Formula; Space group; System; Theory; Remark; Mean electron mass [m_e]
cubic Fr₄ClBr₃; Pm-3m; -; HSE06 hybrid DFT; -; 0.35
Cs3TmBi2Se6; C2/m; -; r2SCAN+rVV10; -; 0.48
AgFe2Cl8; C2/m; -; r2SCAN+U+rVV10; -; 13.00
monoclinic Rb₂Ga₂Sb₂Se; C2/m; -; r2SCAN+rVV10; -; 0.26
K2TiBr4I2; C2/m; at 3 GPa; DFT (PBEsol); doubtful; 1.11
orthorhombic Sr₂MgUS₅; Cmc2₁; -; r2SCAN meta-GGA; -; 8.30
orthorhombic Cs₂As₃; Fmmm; -; r2SCAN+rVV10; -; 0.77
CsKAs3; Fmmm; -; r2SCAN meta-GGA; -; 0.52
rhombohedral Cd₂Ga₂O₅; R3m; -; r2SCAN meta-GGA; -; 0.14
KNaWS4; P21/m; -; r2SCAN+rVV10; -; 0.98
orthorhombic BaSrMnS₃; Cmcm; -; r2SCAN+rVV10; -; 0.63
As4O2Se3S; P1; -; rVV10; -; 0.23
triclinic Ir₄P₅N₃; P1; -; AM05; doubtful: the gap is so narrow that the bands may be inverted; 1.47
monoclinic NaZnPO₄; P2₁/c; -; r2SCAN meta-GGA; -; 0.50
KTlO2; P-3m1; -; MGGAC; -; 0.34
monoclinic AlPSe; C2/m; -; r2SCAN+rVV10; -; 0.31
cubic RhSbSe; P2₁3; -; HSE06 with spin-orbit coupling where it matters, over all directions; -; 1.81
orthorhombic Tl₂Ca₃O₆; Pbam; -; r2SCAN meta-GGA; -; 0.35
zircon ScVO₄; -; -; rSCAN; -; 1.09
monoclinic RbSnI₂Br; P2₁/m; -; r2SCAN+rVV10; -; 0.52
triclinic C₁₇H₂₂B₁₀; P-1; at 4 GPa; r2SCAN+D4; doubtful: the cell isn't fully relaxed; 2.83
rhombohedral Rb₄NaH₅; R-3m; -; r2SCAN meta-GGA; -; 0.51
triclinic C₆H₈GdNO₉S; P-1; -; r2SCAN+rVV10; -; 25.00
chalcopyrite AgGaS₂; -; carriers: electrons; HSE06 with spin-orbit coupling where it matters, over all directions; -; 0.20
monoclinic Hf₂ZrTiS₈; Pm; -; r2SCAN+D3(BJ); doubtful; 0.66
triclinic C₁₆H₁₉ClO₂S; P-1; -; r2SCAN+rVV10; -; 2.60
orthorhombic Cu₂ZrTe₃; Imm2; -; HSE06 hybrid DFT; -; 0.69
tetragonal Mg₂Zn₃O₅; I-4m2; -; MS2; -; 0.24
Y2NiRuO6; P21/c; -; r2SCAN+U; -; 6.40
monoclinic AgScSO₅; C2/c; -; r2SCAN meta-GGA; -; 0.60
tetragonal Ca₄GeSe₅; I4; -; r2SCAN+rVV10; -; 0.44
monoclinic SrBiBS₄; C2/m; -; r2SCAN+rVV10; -; 0.57